First-principles data

SevenNet-l3i5+D3(BJ) (machine-learned potential) run on SrTiSi2O7 (Cmcm) finished: unit-cell volume = 552.9 Å³, number of formula units Z = 4